Simulation summary

We ran r2SCAN meta-GGA on Ti5Ga2Si2 (titanium gallium silicide) (Cmce) and found that its states at the Fermi level is 0.71 per eV per atom. When the (201) surface of Hf3As2 (Pnma) is calculated with r2SCAN meta-GGA, the work function is 3.78 eV.